First-principles data

Task: estimate the r²SCAN result for zircon ThGeO4.
Answer: thorium phonon band centre 131 cm^-1, germanium phonon band centre 305 cm^-1 and oxygen phonon band centre 427 cm^-1

Q: What does r²SCAN give for Sr2Bi2Ti2OF2 [I4/mmm, tetragonal]?
A: The centroid of the phonon DOS is 190 cm^-1, the Debye temperature from the mean lattice vibrational frequency is 365 K, the widest gap in the phonon density of states is 42 cm^-1, the ZPE is 35.3 meV per atom and the specific isochoric heat capacity c_v at T = 298 K is 0.277 J/g·K.

Q: What does r²SCAN give for Cs2RbF3 [I4/mmm, tetragonal]?
A: The cesium phonon band centre is 64 cm^-1, the rubidium phonon band centre is 73 cm^-1 and the fluorine phonon band centre is 156 cm^-1.

Task: estimate the r2SCAN+U result for Mg2CrWO6 [P1, triclinic].
Answer: magnesium phonon band centre 328 cm^-1, chromium phonon band centre 310 cm^-1, tungsten phonon band centre 187 cm^-1 and oxygen phonon band centre 462 cm^-1

Task: estimate the r2SCAN+rVV10 result for hexagonal GaS.
Answer: gallium phonon band centre 177 cm^-1 and sulfur phonon band centre 270 cm^-1

Task: estimate the r²SCAN result for BaCaSi [Pnma, orthorhombic].
Answer: barium phonon band centre 69 cm^-1, calcium phonon band centre 156 cm^-1 and silicon phonon band centre 185 cm^-1

Task: estimate the r²SCAN result for CsAuC2 [P4/mmm, tetragonal].
Answer: cesium phonon band centre 47 cm^-1, gold phonon band centre 90 cm^-1 and carbon phonon band centre 655 cm^-1

Task: estimate the r2SCAN+rVV10 result for Ag2CdSiTe3Se [Cm].
Answer: silver phonon band centre 79 cm^-1, cadmium phonon band centre 88 cm^-1, silicon phonon band centre 320 cm^-1, tellurium phonon band centre 110 cm^-1 and selenium phonon band centre 146 cm^-1

Q: What does r²SCAN give for TaPd [P4/nmm, tetragonal]?
A: The tantalum phonon band centre is 133 cm^-1 and the palladium phonon band centre is 142 cm^-1.

Q: What does r2SCAN+rVV10 give for AgAuGa2Te4 [I-4, tetragonal]?
A: The centroid of the phonon DOS is 115 cm^-1, the Debye temperature from the mean lattice vibrational frequency is 220 K, the widest gap in the phonon density of states is 43 cm^-1, the ZPE is 21.4 meV per atom and the specific isochoric heat capacity c_v at T = 298 K is 0.202 J/g·K.

Task: estimate the r2SCAN+rVV10 result for HgCd2SeS2 [Cmc2_1, orthorhombic].
Answer: mercury phonon band centre 58 cm^-1, cadmium phonon band centre 99 cm^-1, selenium phonon band centre 148 cm^-1 and sulfur phonon band centre 247 cm^-1

Q: What does r2SCAN+U give for kieserite-type NiSeO4·H2O?
A: The nickel phonon band centre is 215 cm^-1, the hydrogen phonon band centre is 1702 cm^-1, the selenium phonon band centre is 342 cm^-1 and the oxygen phonon band centre is 461 cm^-1.

Q: What does r²SCAN give for Ba2IrO6 [P6_3mc, hexagonal]?
A: The barium phonon band centre is 88 cm^-1, the iridium phonon band centre is 190 cm^-1 and the oxygen phonon band centre is 386 cm^-1.

Task: estimate the r²SCAN result for Na4P2S6 [C2/m, monoclinic].
Answer: sodium phonon band centre 148 cm^-1, phosphorus phonon band centre 412 cm^-1 and sulfur phonon band centre 229 cm^-1

Q: What does r2SCAN+rVV10 give for KGaCl4 [Pnna, orthorhombic]?
A: The potassium phonon band centre is 108 cm^-1, the gallium phonon band centre is 196 cm^-1 and the chlorine phonon band centre is 166 cm^-1.

Task: estimate the r2SCAN+U result for CoMn4O8 [C2/m, monoclinic].
Answer: cobalt phonon band centre 334 cm^-1, manganese phonon band centre 285 cm^-1 and oxygen phonon band centre 472 cm^-1

Q: What does r²SCAN give for LaZnPO [R-3m]?
A: The lanthanum phonon band centre is 134 cm^-1, the zinc phonon band centre is 136 cm^-1, the phosphorus phonon band centre is 267 cm^-1 and the oxygen phonon band centre is 342 cm^-1.

Task: estimate the r²SCAN result for Rb2B12H12 [Fm-3, cubic].
Answer: rubidium phonon band centre 67 cm^-1, boron phonon band centre 721 cm^-1 and hydrogen phonon band centre 1379 cm^-1

Q: What does r2SCAN+rVV10 give for K2Pd3Se4 [Fddd, orthorhombic]?
A: The potassium phonon band centre is 91 cm^-1, the palladium phonon band centre is 143 cm^-1 and the selenium phonon band centre is 150 cm^-1.

Q: What does r²SCAN give for CaB2O4(I)?
A: The calcium phonon band centre is 206 cm^-1, the boron phonon band centre is 914 cm^-1 and the oxygen phonon band centre is 525 cm^-1.

Q: What does r²SCAN give for huntite-type GdAl3(BO3)4?
A: The gadolinium phonon band centre is 127 cm^-1, the aluminum phonon band centre is 418 cm^-1, the boron phonon band centre is 916 cm^-1 and the oxygen phonon band centre is 550 cm^-1.

Q: What does r²SCAN give for SnN2 [Pa-3, cubic]?
A: The tin phonon band centre is 193 cm^-1 and the nitrogen phonon band centre is 578 cm^-1.

Q: What does r2SCAN+U give for MnAlSiO5 [Pnnm, orthorhombic]?
A: The manganese phonon band centre is 290 cm^-1, the aluminum phonon band centre is 437 cm^-1, the silicon phonon band centre is 587 cm^-1 and the oxygen phonon band centre is 521 cm^-1.

Task: estimate the r²SCAN result for La3NiInS7 [P6_3, hexagonal].
Answer: lanthanum phonon band centre 104 cm^-1, nickel phonon band centre 138 cm^-1, indium phonon band centre 131 cm^-1 and sulfur phonon band centre 223 cm^-1